Simulation summary

NaUN4 in R-3m by HSE06 -> cell volume V (hexagonal axes) 237.5 Å³, number of formula units Z 3
Sc6HfZr in Pmm2 by LDA -> volume of the conventional unit cell 175.5 Å³, number of formula units Z 1
In4GaAlSb6 in Cm by PET-OMat-S+D3(BJ) (machine-learned potential) -> cell volume (24 atoms) 790.5 Å³, volume per atom 32.94 Å³
YMnRuSi2 in I-4m2 by r²SCAN -> cell volume V 163.0 Å³, number of formula units Z 2
LiHfIrGe in F-43m by WC -> cell volume V 239.5 Å³, number of atoms in the cell 16
RbCd2BO3BrCl in R3 by HSE06 -> cell volume (hexagonal axes, 27 atoms) 722.1 Å³, volume per atom 26.74 Å³
Co6NiPtSi8 in R3 by GFN1-xTB (tight binding) -> unit cell volume (hexagonal axes, Z = 3) 581.2 Å³
D022 niobium trialuminide in I4/mmm by LDA -> unit cell volume (Z = 2) 122.1 Å³
Al3Mn in Pm-3m by SevenNet-0 (machine-learned potential) -> volume of the conventional unit cell 56.53 Å³, number of formula units Z 1, volume per atom 14.13 Å³
Lu(OH)2Cl in P2_1/m by r2SCAN+D4 -> cell volume V 136.1 Å³, number of formula units Z 2
elpasolite caesium silver bismuth chloride by r²SCAN -> unit cell volume (Z = 4) 1266 Å³, volume per atom 31.65 Å³
Co3Si in I-4 by r²SCAN -> unit cell volume 350.4 Å³, number of formula units Z 8